formula; space group; method; auxiliary-field QMC cohesive energy E_coh [eV/atom]; relative correlation contribution to the cohesive energy [%]
ordered Sr0.5Ca0.5S; No. 129; AFQMC on cohesion (with the RPA's size correction); 4.82; 27